Q: What does PBEsol give for MgScAu2 [P63/mmc]?
A: The unit cell volume (Z = 2) is 151.2 Å³.

Q: What does PBEsol give for tetragonal GeSi3 [#115]?
A: The unit cell volume is 164.9 Å³ and the number of formula units Z is 2.